DFT-HSE06 gives Zr-site Re (ReZr) in amorphous O66.67Zr33.33 (remark: this method failed its lab check; a learned potential made the glass) a standard deviation over sites of the transition level above valence band (+3/+2) of 0.15 eV, a standard deviation over sites of the transition level above valence band (+2/+1) of 0.32 eV, a standard deviation over sites of the transition level above valence band (+1/0) of 0.26 eV and a standard deviation over sites of the transition level above valence band (0/-1) of 0.23 eV.
DFT-HSE06 predicts that a missing Sn atom (VSn) in amorphous O66.67Sn33.33 (remark: this method failed its lab check; a learned potential made the glass; often metastable) has a standard deviation over sites of the transition level above valence band (-2/-3) of 0.37 eV and a standard deviation over sites of the transition level above valence band (-2/-4) of 0.36 eV.
DFT-HSE06 gives interstitial Mg in amorphous Ga2O3 (remark: this method failed its lab check; a learned potential made the glass; only 2 of 6 sites gave a value) a standard deviation over sites of the transition level above valence band (+2/+1) of 0.16 eV and a standard deviation over sites of the transition level above valence band (+1/0) of 0.15 eV.
DFT-HSE06 predicts that the Ti interstitial (Ti_i) in amorphous La40O60 (remark: this method failed its lab check; a learned potential made the glass) has a standard deviation over sites of the transition level above valence band (+2/0) of 0.08 eV.
DFT-HSE06 predicts that O-site F (FO) in amorphous Nb28.57O71.43 (remark: this method failed its lab check; a learned potential made the glass; the carrier often lies away from the defect) has a standard deviation over sites of the transition level above valence band (+1/-1) of 0.09 eV.
DFT-HSE06 gives O-site S (SO) in amorphous O75W25 (remark: this method failed its lab check; a learned potential made the glass) a standard deviation over sites of the transition level above valence band (+2/+1) of 0.34 eV, a standard deviation over sites of the transition level above valence band (+1/0) of 0.47 eV and a standard deviation over sites of the transition level above valence band (+2/0) of 0.37 eV.
DFT-HSE06 predicts that O-site F (FO) in amorphous N40O20Si40 (remark: this method failed its lab check in oxides; a learned potential made the glass; the carrier often lies away from the defect) has a standard deviation over sites of the transition level above valence band (0/-1) of 0.78 eV and a standard deviation over sites of the transition level above valence band (+1/-1) of 0.54 eV.
DFT-HSE06 gives electrons trapped by the film itself in amorphous As30Ge20Se50 (remark: this method missed its lab check; a learned potential made the glass) a standard deviation over sites of the transition level above valence band (0/-1) of 0.15 eV, a standard deviation over sites of the transition level above valence band (-1/-2) of 0.14 eV and a standard deviation over sites of the transition level above valence band (0/-2) of 0.14 eV.
DFT-HSE06 gives Si-site Y (YSi) in amorphous O66.67Si33.33 (remark: this method failed its lab check; a learned potential made the glass; HSE06 spreads holes too much in silica) a standard deviation over sites of the transition level above valence band (0/-1) of 0.39 eV.
DFT-HSE06 gives N-site Cl (ClN) in amorphous Al50N50 (remark: this method failed its lab check in oxides; a learned potential made the glass; the carrier often lies away from the defect) a standard deviation over sites of the transition level above valence band (+2/+1) of 0.52 eV and a standard deviation over sites of the transition level above valence band (+2/0) of 0.46 eV.
DFT-HSE06 predicts that N-site F (FN) in amorphous Al42.86N14.29O42.86 (remark: this method failed its lab check in oxides; a learned potential made the glass) has a standard deviation over sites of the transition level above valence band (+2/+1) of 0.39 eV, a standard deviation over sites of the transition level above valence band (+1/0) of 0.35 eV and a standard deviation over sites of the transition level above valence band (+2/0) of 0.35 eV.
DFT-HSE06 predicts that Te on Al's site in amorphous Al2O3 (remark: this method failed its lab check; a learned potential made the glass) has a standard deviation over sites of the transition level above valence band (+3/+2) of 0.58 eV, a standard deviation over sites of the transition level above valence band (+2/+1) of 0.46 eV, a standard deviation over sites of the transition level above valence band (+1/0) of 0.38 eV and a standard deviation over sites of the transition level above valence band (+3/+1) of 0.49 eV.